When a Lu substitutional on Mo (Lu_Mo) in D019 MoIr3 (substitution level 1/6) is calculated with TPSS, the average DOS within approximately ±0.4 eV of the Fermi level is 0.551 states/eV per atom.
We ran r2SCAN+rVV10 on the Os(0001)–B-type pentoxide-type Ta2O5(100) interface (remark: this method failed a lab check: a work of adhesion's change between two substrates) and found that its work of separation is 1.21 J/m2, its interfacial work of adhesion (bounded above by 2γ of the metal) is 1.21 J/m2 and its wetting angle is 132 °.
When B1 LiF(100) with a pyrite-type PtAs2(100) overlayer, fit 2 is calculated with r2SCAN+rVV10 with HSE06 band edges, the valence-band offset (PtAs2 minus LiF) is 4.12 eV.
We ran WC on rhombohedral AlB4NSb4 (#160) (at 5 gigapascals) and found that its average DOS within approximately ±0.2 eV of the Fermi level is 0.261 states/eV per atom.
When rhombohedral Ba2Be2ZrO6 (#166) is calculated with HSE06, the calculated lowest direct bandgap is 5.97 eV.
When monoclinic Ta2PdS6 (#12) is calculated with r2SCAN+SOC (remark: The undoped crystal's own electrons and holes change the coefficient by 10 μV/K or more up to 10²⁰ per cm³ at 300 K, up to 10²⁰ at 600 K and up to 10²⁰ at 900 K, and the second set's often at heavier doping and lower temperature too. Those values, of which some even have their sign reversed, hang on the overlap, and on giving electrons and holes the same relaxation time. r2SCAN can close a real gap. HSE06 gives these bands a gap of 0.32 eV), the intrinsic Seebeck coefficient along the direction of highest electrical conductivity at room temperature is -22 μV K⁻¹, the intrinsic Seebeck coefficient along the direction of highest electrical conductivity at 600 K is -9 μV K⁻¹ and the intrinsic Seebeck coefficient along the direction of highest electrical conductivity at 900 K is -7 μV K⁻¹.
When monoclinic Rb3BAs2 (#15) is calculated with r2SCAN+rVV10 shifted to the HSE06 gap, the static refractive index n(0) is 2.20, the optical dielectric constant is 4.83, the refractive index n (λ = 589 nm) is 2.49, the static electronic birefringence is 0.643, the refractive-index anisotropy at 589 nm is 1.070 and the direct-transition absorption onset at α = 1 × 10⁴ cm⁻¹ is 2.57 eV.
When the C-Si pair (C_As–Si_Al) in B3 aluminum arsenide is calculated with r2SCAN, the lowest energy found at a separation of 4.71 Å relative to the nearest-neighbor pair (charge state 0) is -0.02 eV.
When KNpGeBr6 (P-31c) is calculated with r2SCAN+U, the V/N is 37.1 Å^3/atom.
We ran PBEsol on orthorhombic TeSeO4 (#46) ((100) in-plane biaxial strain of -1.5%) and found that its conduction-band effective mass is 0.44 mₑ.
When CaLaPS (R3m) is calculated with r2SCAN+rVV10, the conduction-band effective mass is 0.38 mₑ.
When Cu2HgGeS4 (Pmn21) (at 12 GPa) is calculated with r2SCAN, the median optical excitation energy is 5.057 eV.